First-principles data

- Si3Ge(112) [diamond structure (110)]/GaP(110): r2SCAN+rVV10 with dielectric-dependent hybrid r2SCAN band edges (remark: not checked against measurements) valence offset (film less substrate) 0.75 eV, conduction offset (film less substrate) -0.76 eV
- F-43m CuI(110) on P-4m2 AlInAs2(100) [zincblende (110)], fit 3: r2SCAN+rVV10 with HSE06 band edges (remark: this method missed its lab check) valence offset (film less substrate) 0.29 eV, conduction offset (film less substrate) 1.45 eV
- P63/m Si3N4(10-10) on P42/mnm MgF2(100), fit 2: r2SCAN+rVV10 with HSE06 band edges valence offset (film less substrate) 5.38 eV, conduction offset (film less substrate) 1.54 eV
- Pnma SrHfO3(001) on Pnma LaInO3(100): r2SCAN+rVV10 with HSE06 band edges valence offset (film less substrate) -0.326 eV, conduction offset (film less substrate) 1.07 eV